DFT results

## orthorhombic CaYAu₂In₄ in Amm2
r2SCAN meta-GGA results
ΔHf: -0.64 eV/atom

## orthorhombic RuI₂Cl₂ in Cmmm
r2SCAN+rVV10 results
ΔHf: -0.46 eV/atom

## monoclinic Ag₂HgGeSSe₃ in Cm
MS-B86bl results
remark: doubtful: it includes the strain energy of another functional's geometry
ΔHf: -0.14 eV/atom

## Ti4InSiN2 in P-6m2
GGA-PBEsol results
ΔHf: -1.31 eV/atom

## Ti2PdCu3Al2 in P-4m2
r2SCAN meta-GGA results
ΔHf: -0.46 eV/atom

## rhombohedral Ag₂SnCl₆ in R3̄
r2SCAN+rVV10 results
ΔHf: -0.99 eV/atom

## SrCaAu2Zn in Imm2
PET-OMat-S (machine-learned potential) results
ΔHf: -0.64 eV/atom

## tetragonal NbMn₂Fe in P4/mmm
r2SCAN meta-GGA results
remark: doubtful: it relaxed to a cell whose proportions differ from the given one's by over 8%
ΔHf: 0.11 eV/atom

## Gd4GeO8 in Pnma
r2SCAN meta-GGA results
ΔHf: -3.35 eV/atom

## ScTi2N2 in Immm
r2SCAN+rVV10 results
ΔHf: -1.75 eV/atom

## triclinic C₂₁H₁₅NO₈ in P1
r2SCAN+rVV10 results
ΔHf: -0.37 eV/atom

## Cr2C in R-3m
r2SCAN meta-GGA results
ΔHf: 0.07 eV/atom

## monoclinic LaRhGe in C2/m
GGA-PBEsol results
ΔHf: -0.87 eV/atom

## tetragonal Y₂Ni₃RuGa₄ in P4̄m2
r2SCAN meta-GGA results
ΔHf: -0.59 eV/atom

## rhombohedral Y₄Se₂S in R3̄m
r2SCAN+rVV10 results
ΔHf: -1.83 eV/atom

## triclinic C₂₈H₃₈Cl₂Cu₂N₂P₂PtS₂ in P1̄
r2SCAN+rVV10 results
ΔHf: -0.07 eV/atom